With BLYP, we obtain for Co2B (I4/mcm) a cell volume of 109.1 Å³, a number of formula units Z of 4 and a volume per atom of 9.090 Å³.
With r2SCAN, we obtain for YMg7Ni5 (Imm2) a cell volume of 428.2 Å³ and a number of atoms in the cell of 26.
Calculations on Ag₃Zn (#194) with MACE-MPA-0 (machine-learned potential) yield a cell volume of 137.1 Å³, a number of atoms in the cell of 8 and a volume per atom of 17.14 Å³.
Calculations on SiSn (#216) with GFN1-xTB (tight binding) yield a cell volume of 219.6 Å³ and a number of formula units Z of 4.
Calculations on B₄N₃As (#187) with RPBE+D3 yield a cell volume (Z = 1) of 93.77 Å³.
With r2SCAN, we obtain for ZrBe₄N₄ (#10) a cell volume (9 atoms) of 79.20 Å³ and a volume per atom of 8.800 Å³.
Calculations on SrSO₃ (#11) with PBE yield a cell volume of 147.8 Å³, a number of atoms in the cell of 10 and a volume per atom of 14.78 Å³.
With PBE, we obtain for Al₂Y₂ScN₅ (#160) a cell volume (hexagonal axes, 30 atoms) of 434.6 Å³.
Calculations on Pd5Au2Te (I4/mmm) with r2SCAN yield a cell volume (16 atoms) of 261.8 Å³.
Calculations on Ac4SiGeI4 (P2/m) with rev-vdW-DF2 yield a cell volume of 406.8 Å³, a number of formula units Z of 1 and a volume per atom of 40.68 Å³.
With LAK, we obtain for AlNbO4 (P-4m2) a cell volume of 61.39 Å³ and a number of formula units Z of 1.
With r2SCAN, we obtain for TaWRu (Amm2) a cell volume (Z = 4) of 190.0 Å³.
With PBEsol, we obtain for AuCu₃ (#225) a cell volume (Z = 4) of 206.3 Å³.
Calculations on BiGaO3 (C2/m) with PBE yield a cell volume of 276.9 Å³ and a number of formula units Z of 4.
Calculations on PdLaGeN (#129) with PET-OMat-S (machine-learned potential) yield a cell volume (Z = 2) of 142.2 Å³.
Calculations on IrTi (#62) with r²SCAN+rVV10 yield a cell volume (Z = 4) of 119.9 Å³.
Calculations on Si with PBE yield a cell volume of 163.5 Å³, a number of atoms in the cell of 8 and a volume per atom of 20.44 Å³.
With r2SCAN, we obtain for Al₂CuCo₂Ta₂Li (#160) a cell volume (hexagonal axes) of 313.2 Å³ and a number of formula units Z of 3.
Calculations on CrNaS (#129) with r2SCAN yield a cell volume of 108.5 Å³, a number of formula units Z of 2 and a volume per atom of 18.09 Å³.
Calculations on Pt₃Co₃MoTi (#115) with r2SCAN (remark: doubtful) yield a cell volume (Z = 1) of 109.8 Å³.
With r2SCAN, we obtain for LaSbO₃ (#14) a cell volume of 372.0 Å³ and a number of atoms in the cell of 20.
With PBEsol, we obtain for PdRb₂SSe (#8) a cell volume (Z = 8) of 1087 Å³ and a volume per atom of 27.16 Å³.
Calculations on IrRuMoSi₃ (#25) with r2SCAN yield a cell volume of 94.75 Å³ and a number of atoms in the cell of 6.
Calculations on ScHoO₃ (#62) with r2SCAN yield a cell volume of 242.0 Å³, a number of atoms in the cell of 20 and a volume per atom of 12.10 Å³.
Calculations on PtRhCu6 (P-6m2) with r2SCAN yield a cell volume (Z = 1) of 98.58 Å³ and a volume per atom of 12.32 Å³.
With PBE, we obtain for GaIn₃Se₆ (#146) a cell volume (hexagonal axes) of 768.4 Å³ and a number of formula units Z of 3.
Calculations on Zr3Te2S (R32) with LDA yield a cell volume (hexagonal axes) of 379.9 Å³, a number of formula units Z of 3 and a volume per atom of 21.11 Å³.
Calculations on FeNi₃ (#225) with AM05 yield a cell volume of 170.5 Å³ and a number of formula units Z of 4.
Calculations on double perovskite ZrMgLa₂O₆ with r2SCAN yield a cell volume (Z = 2) of 265.2 Å³.
Calculations on Ca8RhAg2 (C2/m) with r2SCAN yield a cell volume of 741.2 Å³ and a number of formula units Z of 2.
Calculations on La2Yb2Te5 (P21/m) with r²SCAN+rVV10 yield a cell volume of 2407 Å³ and a number of atoms in the cell of 72.
With r2SCAN, we obtain for Sr2CaZn9 (R-3m) a cell volume (hexagonal axes, 36 atoms) of 707.4 Å³ and a volume per atom of 19.65 Å³.